Q: What does r2SCAN+U give for orthorhombic FeMgK₂F₆ [Immm, no. 71] (remark: the magnetic order is undecided)?
A: The largest atomic moment is 3.49 μB, the magnetisation is 0.00 T and the lead of parallel spins over the best other order is 0.0 meV per magnetic atom.

Q: What does PBEsol+D3(BJ) give for hexagonal close-packed Rb (remark: doubtful)?
A: The mean Fermi velocity is 6.584 10⁵ m/s.

Q: What does GFN1-xTB (tight binding) give for monoclinic AlGa₂As₃ [Pm, no. 6]?
A: The bulk modulus is 58 GPa.

Q: What does r2SCAN linear response, Monte Carlo give for orthorhombic VLaO₃?
A: The Néel temperature by linear response is 176 K.
Measurements on it find a Néel temperature of 142 K (perovskite, powder, magnetization curves).

Task: estimate the r2SCAN meta-GGA result for Cr₂GeC MAX phase.
Answer: density 6.57 g/cm³, energy above competing phases -28 meV/atom, cohesive energy 4.66 eV/atom and states at Fermi level 0.71 per eV per atom
When it is measured, the density is 6.9 g/cm³ (211 MAX phase).

Task: estimate the DFT (PBE) result for trigonal In₂CaAsP [P-3m1, no. 164].
Answer: density 4.72 g/cm³, energy above competing phases 5 meV/atom and cohesive energy 3.20 eV/atom

Q: What does r2SCAN meta-GGA give for orthorhombic InI [Cmcm, no. 63]?
A: The formation energy is -0.54 eV/atom.
As measured, it has a formation enthalpy of -115.9 kJ/mol (orthorhombic, 298 K).

Task: estimate the r2SCAN linear response, mean field result for quadruple perovskite Fe₄Cu₃HoO₁₂.
Answer: mean-field Néel temperature by linear response 845 K

Task: estimate the r2SCAN meta-GGA result for NiAs-type BiNi.
Answer: volume 19.2 Å³/atom

Task: estimate the linear response in PBEsol result for ThSi2 [P6/mmm].
Answer: electron-phonon coupling λ 0.38

Task: estimate the DFT-LDA result for the (001) facet of karrooite (Ti₂MgO₅) [Cmcm, no. 63] (film thickness 5.1 Å).
Answer: surface electron affinity 3.72 eV

Task: estimate the r2SCAN meta-GGA result for tetragonal RbN₃ [P4/mmm, no. 123].
Answer: volume 19.5 Å³/atom

Task: estimate the DFT (PBEsol) result for Al4PSb3 [R3m] (remark: doubtful: the gap is so narrow that the bands may be inverted).
Answer: mean electron effective mass 0.13 m_e

Q: What does r2SCAN+rVV10 give for triclinic SrS₅O₁₆ [P1, no. 1]?
A: The volume is 14.3 Å³/atom.

Task: estimate the DFT (PBE) result for cubic InB₃N₄ [P-43m, no. 215] (remark: doubtful).
Answer: hole mass (harmonic mean over directions) 0.968 m_e

Task: estimate the DFT (PBE) result for tetragonal Y₃Ce₂Sb₃ [P4/mmm, no. 123].
Answer: volume 28.5 Å³/atom